When BeI4KRb (P21/m, #11) is calculated with r2SCAN+rVV10, the formation energy is -1.28 eV per atom.
When C16H11NO3 (P-1, #2) is calculated with r2SCAN+rVV10, the average volume of carbon atoms by Bader partitioning is 10.0 Å³, the average volume of hydrogen atoms by Bader partitioning is 5.9 Å³, the average volume of oxygen atoms by Bader partitioning is 16.9 Å³ and the average volume of nitrogen atoms by Bader partitioning is 14.2 Å³.
We ran HSE on the Ca_Cu defect in wurtz-stannite Cu2HgSe4Si (1 out of 8) and found that its calculated widest DOS gap near the Fermi level EF is 0.891 eV and its calculated HOMO-LUMO gap is 0.000 eV.
When GeNaNd3S7 (P63, #173) is calculated with r²SCAN, the phonon contribution to the Helmholtz free energy (T = 50 K) is 37 meV atom⁻¹, the phonon contribution to the Helmholtz free energy (T = 100 K) is 34 meV atom⁻¹, the phonon contribution to the Helmholtz free energy (T = 200 K) is 17 meV atom⁻¹, the phonon contribution to the Helmholtz free energy (T = 298 K) is -9 meV atom⁻¹, the phonon contribution to the Helmholtz free energy (T = 600 K) is -132 meV atom⁻¹ and the phonon contribution to the Helmholtz free energy (T = 1000 K) is -354 meV atom⁻¹.
When Y6Pd5Pt (Cmmm) is calculated with r²SCAN, the D(EF) is 0.58 per eV per atom.
When HgTe (F-43m) is calculated with Meep, on r2SCAN+rVV10, the polarization contrast ratio of the wire grid at a wavelength of 365 nm is 17.6 dB and the transmittance of the wire-grid polarizer at 365 nm is 69 %.
We ran HSE on the Li_i defect in Hf3N4 (C2/m, #12) and found that its (+1/0) defect level above the top of the valence band is 1.89 eV and its (+1/0) defect level below the bottom of the conduction band is 0.00 eV.
When Al5Pd3Y2 (Ibam, #72) is calculated with r²SCAN, the average volume of yttrium atoms by Bader partitioning is 16.2 Å³, the average volume of palladium atoms by Bader partitioning is 29.6 Å³ and the average volume of aluminum atoms by Bader partitioning is 12.6 Å³.
We ran r2SCAN+rVV10 on the Ti(0001)/CaF2(111) (fluorite structure) interface (remark: this method failed a lab check: a work of adhesion's change between two substrates) and found that its W_sep is 0.84 J/m^2, its min(W_sep, 2γ_metal) is 0.84 J/m^2 and its Young–Dupré contact angle is 131 deg.
We ran r²SCAN on H3KSn (P21/m, #11) and found that its volume per atom is 19.1 Å^3/atom.
When C24H24N6O8S2Zn (P-1, #2) is calculated with HSE, the calculated smallest direct gap is 2.83 eV and the calculated band gap with SOC is 2.73 eV.
When CdGaNO (Pca21, #29) is calculated with G0W0@r2SCAN, the G₀W₀ valence-band complexity factor is 2.0, the hole mass mh at the G_0W_0 level (min. over directions) is 0.78 mₑ, the G0W0 hole effective mass along the heaviest direction is 3.67 mₑ, the assured Fermi surface complexity factor for holes from G0W0 is 2.0 and the assured m*_DOS,h (G₀W₀) is 1.89 mₑ.